Within PBE+D3(BJ), ordered In0.5Ga0.5Se (P-6m2, hexagonal) is found to have a volume of the conventional unit cell of 215.5 Å³ and a number of atoms in the cell of 8.
Within MS-PBEl, TaNb2Ga (P4/mmm, tetragonal) is found to have a cell volume of 68.07 Å³ and a number of formula units Z of 1.
Within r²SCAN+rVV10, Fr3SiSe3 (C2/m, monoclinic) is found to have a conventional cell volume (Z = 4) of 1098 Å³.
Li2TaNbO6 (R3, rhombohedral) was studied in CHGNet 0.3.0+D3(BJ) (machine-learned potential), where its cell volume (hexagonal axes) equals 333.1 Å³ and its number of atoms in the cell equals 30.
BaMgLi2V2O8 (P-3, trigonal) was studied in r2SCAN, where its unit cell volume (14 atoms) equals 169.6 Å³.
Within r²SCAN+SOC, HgCdC4N4S4 (I-4, tetragonal) is found to have a volume of the conventional unit cell of 574.3 Å³ and a number of atoms in the cell of 28.
Within r²SCAN+rVV10, Sc5Sb4Te (Immm, orthorhombic) is found to have a unit cell volume (Z = 2) of 502.8 Å³ and a volume per atom of 25.14 Å³.
Within PBEsol, CdCuSSe (Pmm2) is found to have a volume of the conventional unit cell (4 atoms) of 87.96 Å³.
Within r²SCAN+U+rVV10, BiCoGaO6 (P6_322, hexagonal) is found to have a volume of the unit cell (18 atoms) of 192.8 Å³.
KCuSbBr6 (C2, monoclinic) was studied in r²SCAN+U+rVV10, where its conventional cell volume (18 atoms) equals 588.6 Å³.
B2TaNbO8 (I-4m2) was studied in MACE-MPA-0 (machine-learned potential), where its volume of the conventional unit cell equals 219.2 Å³ and its number of atoms in the cell equals 24.
Within PET-OMAD-S (machine-learned potential), ordered Hf0.5Zr0.5O2 (I4_1/a, tetragonal) is found to have a volume of the conventional unit cell (24 atoms) of 263.4 Å³.
Within r2SCAN, MnPt4Cu3 (I4/mmm, tetragonal) is found to have a unit-cell volume of 220.2 Å³ and a number of atoms in the cell of 16.
Within r²SCAN+rVV10, NaSnP (R3m, rhombohedral) is found to have a unit cell volume (hexagonal axes, Z = 3) of 230.6 Å³ and a volume per atom of 25.62 Å³.
CsCrSnF6 (Cm, monoclinic) was studied in r²SCAN+U, where its volume of the unit cell (18 atoms) equals 328.7 Å³.
Within rigid-ion Morse (force field), α-quartz SiO2 (P3_121, trigonal) is found to have a unit-cell volume (Z = 3) of 114.1 Å³.